When ordered Zr0.75Hf0.25 [Pm-3m] is calculated with r2SCAN, the min. optical phonon freq. at Γ (imag. as negative) is 97.34 cm^-1, the λe-ph is 1.190 and the electron mean free path at room temperature is 2.048 nm.

When rutile SnO2 [P42/mnm] is calculated with PBEsol, the min. optical phonon freq. at Γ (imag. as negative) is 95.90 cm^-1, the average lattice thermal conductivity at room temperature is 36.94 W m⁻¹ K⁻¹, the phonon thermal conductivity perpendicular to the c-axis at room temperature is 31.08 W m⁻¹ K⁻¹, the lattice thermal conductivity in the c direction at room temperature is 48.66 W m⁻¹ K⁻¹ and the lattice thermal conductivity (κxx + κyy + κzz)/3 at room temperature with one isotope per element is 38.90 W m⁻¹ K⁻¹. Experimentally, it has a thermal conductivity of 30.3 W/(m K) (ceramic, 311 K, 98% SnO2, bulk density 6.62 g/cm3), a thermal conductivity of 55 W/(m K) (rutile, in the basal plane) and a thermal conductivity of 51.4 W/(m K) (tetragonal, single crystal, along c, 298 K, laser flash).

When calcite calcium carbonate [R-3c] (at p = 10 GPa) is calculated with PBEsol, the min. optical phonon freq. at Γ (imag. as negative) is -57.57 cm^-1.

We ran PBEsol on K2CaF4 [I4/mmm] and found that its min. optical phonon freq. at Γ (imag. as negative) is -50.81 cm^-1, its ⟨ε∞⟩ is 2.015, its directionally averaged long-wavelength refractive index is 1.419 and its linear birefringence (e-ray index minus o-ray index) is 0.008.

When BiMgTl [P4/nmm] is calculated with SevenNet-0 (machine-learned potential) (remark: doubtful: it relaxed to a cell whose proportions differ from the given one's by over 8%), the min. optical phonon freq. at Γ (imag. as negative) is 20.00 cm^-1.

When tetragonal barium dioxide [I4/mmm] ((001) in-plane biaxial strain of +2.4%, no out-of-plane cell relaxation) is calculated with SevenNet-0 (machine-learned potential), the min. optical phonon freq. at Γ (imag. as negative) is 119.1 cm^-1.

We ran PET-MAD-S 1.6+D3(BJ) (machine-learned potential) on magnesium germanium nitride [R-3m] and found that its min. optical phonon freq. at Γ (imag. as negative) is 230.8 cm^-1.

When AlBNAs [R3m] is calculated with PET-OMAD-S (machine-learned potential), the min. optical phonon freq. at Γ (imag. as negative) is 150.1 cm^-1.

When TiSiN [I41md] is calculated with PET-OMat-S (machine-learned potential), the min. optical phonon freq. at Γ (imag. as negative) is -250.9 cm^-1.

When L12 PdCu3 [Pm-3m] (+0.8% biaxial strain in the (001) plane) is calculated with r2SCAN, the min. optical phonon freq. at Γ (imag. as negative) is 143.7 cm^-1.

When hcp Hf [P63/mmc] (at 1.5 GPa) is calculated with PBE, the min. optical phonon freq. at Γ (imag. as negative) is 82.09 cm^-1.

When Nowotny–Juza lithium zinc phosphide (at p = 4 GPa) is calculated with PBEsol, the min. optical phonon freq. at Γ (imag. as negative) is 259.3 cm^-1, the average lattice thermal conductivity at room temperature is 15.83 W m⁻¹ K⁻¹ and the lattice thermal conductivity (κxx + κyy + κzz)/3 at room temperature with one isotope per element is 16.30 W m⁻¹ K⁻¹.